Computed values

Within r2SCAN+rVV10, AgBr(100) (Fm-3m) deposited on SrHfO₃(101) (Pnma), coincidence cell 2 is found to have an interfacial work of separation of 1.00 J m-2, a smallest cross-interface atomic separation of 2.37 Å and an interface dipole barrier of 1.34 eV.